TiTaSTe3 [P3m1]; rVV10; unit cell volume (Z = 1): 155.9 Å³; volume per atom: 25.99 Å³
Ge3Si5 [P-43m]; PET-OMAD-S (machine-learned potential); unit cell volume: 167.2 Å³; number of formula units Z: 1
BaSrTiMnSe6 [P3m1]; LAK; unit cell volume (10 atoms): 268.0 Å³; volume per atom: 26.80 Å³
AgAu2I3 [C2/m]; r2SCAN+rVV10; unit cell volume: 757.9 Å³; number of atoms in the cell: 24; volume per atom: 31.58 Å³
Ta6PdPt [Pm-3]; LDA; unit cell volume (8 atoms): 132.2 Å³
AsSBr [P21/m]; HSE06+D3; unit cell volume (Z = 2): 157.0 Å³
In2O3 [C2/m]; revPBE; unit cell volume (20 atoms): 280.2 Å³
Rb2LiVSe4 [Fddd]; r2SCAN+rVV10; unit cell volume: 1919 Å³; number of atoms in the cell: 64
Pb6S5Te [C2/m]; PBEsol; unit cell volume (24 atoms): 647.1 Å³
BaSrIn2N2 [Imma]; r2SCAN; unit cell volume (24 atoms): 538.7 Å³; volume per atom: 22.45 Å³
TiSn2S6 [C2/m]; PET-MAD-S 1.6+D3(BJ) (machine-learned potential); unit cell volume (Z = 2): 392.2 Å³
Sc3AlN4 [Amm2]; LDA; unit cell volume: 213.0 Å³; number of atoms in the cell: 16
Rb2SnCl2Br4 [C2/m]; PET-MAD-S 1.6+D3(BJ) (machine-learned potential); unit cell volume (Z = 2): 567.3 Å³; volume per atom: 31.52 Å³
Ru2Si [P-62m]; r2SCAN; unit cell volume: 117.5 Å³; number of atoms in the cell: 9
C15 NbCr2 [Fd-3m]; r2SCAN-L; unit cell volume (Z = 8): 333.1 Å³
TiNbAu [P4/nmm]; r2SCAN+rVV10; unit cell volume: 102.2 Å³; number of formula units Z: 2; volume per atom: 17.04 Å³